Mn2InN in P6_3/mmc by DFT (r2SCAN) → DOS(E_F) 0.26 per eV per atom
Ti9Si5Te2 in P21/c by DFT (r2SCAN) → DOS(E_F) 0.57 per eV per atom